## Pb4SSeTe2 (Pmmm, orthorhombic)
PET-OMAD-S (machine-learned potential) results
volume of the unit cell: 244.1 Å³
number of formula units Z: 1

## Ag2BiTlSe4 (C2/m, monoclinic)
PBEsol results
conventional cell volume (Z = 2): 369.0 Å³

## SrBeP4O12 (C2, monoclinic)
HSE06 results
unit cell volume: 532.1 Å³
number of atoms in the cell: 36

## InGa2AlSb2As2 (Amm2, orthorhombic)
r2SCAN results
volume of the conventional unit cell: 436.4 Å³
number of atoms in the cell: 16
volume per atom: 27.27 Å³

## AlPb (P4/mmm, tetragonal)
PET-OMAD-S (machine-learned potential) results
volume of the unit cell (2 atoms): 48.22 Å³

## wurtzite AlN
r2SCAN results
volume of the conventional unit cell (4 atoms): 41.55 Å³
volume per atom: 10.39 Å³

## BaCaMg4Sb4 (P-3m1, trigonal)
r2SCAN results
conventional cell volume: 304.8 Å³
number of formula units Z: 1

## Mn2FeGe (F-43m, cubic)
HSE06 results
remark: doubtful
unit cell volume (Z = 4): 241.4 Å³
volume per atom: 15.09 Å³

## Cs2LiInCl6 (Fm-3m)
PET-OMat-S (machine-learned potential) results
cell volume V (Z = 4): 1155 Å³

## HfZrGe2O8 (I-4, tetragonal)
MACE-MPA-0 (machine-learned potential) results
volume of the unit cell: 257.2 Å³
number of atoms in the cell: 24

## PdGeO4 (I41md, tetragonal)
r2SCAN results
unit cell volume: 239.5 Å³
number of atoms in the cell: 24
volume per atom: 9.980 Å³

## SiC (Pmma)
PBE results
unit cell volume: 42.97 Å³
number of formula units Z: 2

## NaRu6P4 (P-6m2)
r2SCAN results
unit cell volume: 150.5 Å³
number of atoms in the cell: 11

## CoSn-type RhPb
optB86b-vdW results
unit-cell volume (Z = 3): 126.4 Å³

## Ti2MnNiRh2Al2 (P-4m2, tetragonal)
r2SCAN results
volume of the unit cell (8 atoms): 105.9 Å³

## AsF5 (R32, rhombohedral)
r²SCAN+rVV10 results
conventional cell volume (hexagonal axes): 266.9 Å³
number of formula units Z: 3
volume per atom: 14.83 Å³

## HfRuRhGe (I-4m2, tetragonal)
r2SCAN results
volume of the conventional unit cell: 121.8 Å³
number of atoms in the cell: 8

## TiZrTa2Ge2 (I4mm, tetragonal)
r2SCAN results
unit cell volume: 214.9 Å³
number of formula units Z: 2

## Ga5AlP2Sb4 (P3m1, trigonal)
r2SCAN results
unit cell volume: 312.0 Å³
number of atoms in the cell: 12
volume per atom: 26.00 Å³

## InSn3Sb (P21/m, monoclinic)
r²SCAN+rVV10 results
unit cell volume: 279.8 Å³
number of formula units Z: 2

## LaNiBi (P63/mmc)
optB88-vdW results
volume of the conventional unit cell (6 atoms): 149.4 Å³
volume per atom: 24.90 Å³

## BaCdHfTe4 (Ama2)
r²SCAN+rVV10 results
unit cell volume (Z = 4): 1047 Å³
volume per atom: 37.40 Å³

## K2PdAs2 (Cmcm, orthorhombic)
r²SCAN+rVV10 results
volume of the conventional unit cell: 548.4 Å³
number of atoms in the cell: 20

## KMnVF6 (P312, trigonal)
r2SCAN results
unit cell volume: 143.2 Å³
number of atoms in the cell: 9

## CaMn2As2 (P-3m1)
r²SCAN+rVV10 results
volume of the conventional unit cell (Z = 1): 106.2 Å³
volume per atom: 21.24 Å³

## Sn2C (Fm-3m)
HSE06 results
cell volume: 249.2 Å³
number of formula units Z: 4

## NbPd (P4/mmm)
r2SCAN results
cell volume V (2 atoms): 32.20 Å³

## CuAlTe2 (R-3m, rhombohedral)
PET-MAD-S 1.6 (machine-learned potential) results
unit cell volume (hexagonal axes, Z = 3): 272.0 Å³

## NaPr(CO3)2 (Pmc21, orthorhombic)
PBE results
cell volume (Z = 2): 242.8 Å³

## Cs5AuS2Se (P4/mmm, tetragonal)
r²SCAN+D4 results
conventional cell volume (Z = 1): 467.6 Å³

## HoFeSi (P4/nmm, tetragonal)
r2SCAN results
unit cell volume: 108.1 Å³
number of atoms in the cell: 6

## CaAl2Ge2 (P-3m1, trigonal)
PBE results
unit-cell volume (5 atoms): 110.3 Å³
volume per atom: 22.06 Å³